DFT results

## beryllium mercury telluride BeHg₅Te₆ (P3m1, trigonal)
r2SCAN results
cell volume: 401.4 Å³
number of formula units Z: 1

## lead tin magnesium sulfide Pb₂SnMgS₄ (P-1, triclinic)
PET-OMAD-S (machine-learned potential) results
cell volume: 184.9 Å³
number of atoms in the cell: 8

## manganese chromium iron silicide Mn₃Cr₃Fe₅Si₅ (R3m, rhombohedral)
TM results
remark: doubtful
cell volume (hexagonal axes, Z = 3): 525.4 Å³

## potassium silver rhodium iodide K₂AgRhI₆ (P-3m1, trigonal)
r2SCAN+rVV10 results
cell volume: 377.4 Å³
number of formula units Z: 1
volume per atom: 37.74 Å³

## La4Ag2N (C2/m)
r2SCAN results
cell volume (14 atoms): 378.7 Å³

## Ga₄PN₂Sb (I-42m, tetragonal)
PBEsol results
cell volume (16 atoms): 271.6 Å³

## Sc₂LiAgHf₂Se₈ (Imm2, orthorhombic)
PBEsol results
cell volume: 671.0 Å³
number of formula units Z: 2
volume per atom: 23.96 Å³

## barium arsenide Ba₃As₂ (P-3m1, trigonal)
WC results
cell volume (Z = 1): 184.1 Å³
volume per atom: 36.81 Å³

## magnesium silver arsenide MgAgAs (F-43m, cubic)
r2SCAN results
cell volume (12 atoms): 248.2 Å³

## C₂₂H₁₈B₂ (P2₁/c, monoclinic)
r2SCAN+D3(BJ) results
remark: doubtful: the cell isn't fully relaxed
cell volume (Z = 2): 753.6 Å³

## barium lanthanum oxide BaLa₅O₈ (I-4, tetragonal)
r2SCAN+D4 results
cell volume (28 atoms): 440.8 Å³
volume per atom: 15.74 Å³

## Y2CdAg (Fm-3m)
r2SCAN results
cell volume: 400.3 Å³
number of formula units Z: 4

## palladium selenide PdSe₂ (C2/c, monoclinic)
r2SCAN results
cell volume (12 atoms): 252.1 Å³

## Sn₄S₆TeSe (Cm, monoclinic)
LDA results
cell volume: 570.2 Å³
number of formula units Z: 2

## Y₈C₂BiSb₃ (Amm2, orthorhombic)
r2SCAN results
cell volume: 726.7 Å³
number of formula units Z: 2

## C10H6Cl2N2S2 (P-1)
r2SCAN+D3(BJ) results
cell volume: 544.2 Å³
number of atoms in the cell: 44